Computed values

We ran r²SCAN on KMgBe$_{2}$F$_{8}$ (space group P-1) and found that its distance to the valence top of the other spin is 0.03 eV.